Simulation summary

When ordered Hf0.5Ti0.5Si0.5Ge0.5O4 (Imm2) is calculated with GGA-PBEsol, the unit-cell volume (24 atoms) is 242.8 Å³.
When vanadium gallium carbide (V4GaC2) (P6_3/mmc) is calculated with r2SCAN meta-GGA, the unit-cell volume is 158.3 Å³ and the number of formula units Z is 2.